First-principles data

Mo15Se19Sn2 (space group R-3c) (-2% biaxial strain in the (0001) plane) was studied in HSE06, where its average volume per atom equals 22 Å^3/atom.
Within r²SCAN+rVV10, Cu3VSe4(110) (P-43m)/MoS2(0001) (P63/mmc) is found to have a work of separation (WoS) of 0.431 J/m², a shortest nearest-neighbor distance across the interface of 2.19 Å and an interface dipole potential of 0.127 eV.
dititanium nitride (space group P-3m1) was studied in HSE06, where its largest magnitude of the magnetisation integrated over one Ti-centred atomic sphere equals 0.12 μ_B.
Within r²SCAN+rVV10, NpSbSe4 (space group C2/m) is found to have a Vzz at the Sb nucleus of 3.61 ×10²¹ V/m², an antimony electric field gradient (EFG) asymmetry parameter of 0.77, a magnitude of the Sb quadrupole coupling constant of 47.4 MHz and a position of the highest-frequency peak in the antimony NQR spectrum of 13.0 MHz.
Within r²SCAN+U, DyNaNiO6W (space group P21) is found to have a u_rms(O) along a at 298 K of 0.079 Å, an rms displacement u_rms of O along [010] at T = 298 K of 0.079 Å and a r.m.s. amplitude of thermal vibration of O along the c-axis at T = 298 K of 0.079 Å.
Hg3SSeTe2Zn (space group P3m1) (1 + 1 superlattice) was studied in MACE-MPA-0+D3(BJ) (machine-learned potential), where its bulk modulus B equals 46 GPa.
MgPtRhSn (space group I-4m2) was studied in r2SCAN, where its minimum Mg–Pt interatomic distance equals 2.78 Å, its minimum Mg–Rh interatomic distance equals 2.78 Å and its minimum Rh–Sn interatomic distance equals 2.78 Å.
Within r²SCAN+U+rVV10, CdCl8Fe2Tl (space group P1) is found to have an effective density of states for holes at T = 300 K of 4.9e+20 cm⁻³, a spacing between the uppermost valence band and the next one of like spin of 1.07 eV and an E_VBM − E_VBM(opposite spin) of 0.88 eV.
Within HSE06 with spin–orbit coupling, Ag2BiLaS4 (space group P2/m) is found to have an intrinsic S at T = 600 K (DOS scattering model) of 98 uV/K and an intrinsic S at T = 900 K (DOS scattering model) of 7 uV/K.
DyNiGe2 (space group Cmcm) was studied in r2SCAN, where its stiffness coefficient c44 equals 64.0 GPa, its stiffness coefficient c55 equals 51.6 GPa and its stiffness coefficient c66 equals 49.3 GPa.
Within r2SCAN, CuHf3O (space group Cmcm) is found to have a N_5d(EF) of Hf in states/(eV·Hf atom) of 0.99, a N_3d(EF) of Cu in states/(eV·Cu atom) of 0.23 and a N_2p(EF) of O in states/(eV·O atom) of 0.046.
Within HSE06+D3, yttrium(III) selenide (space group Fddd) is found to have a calculated bandgap energy of 1.9 eV.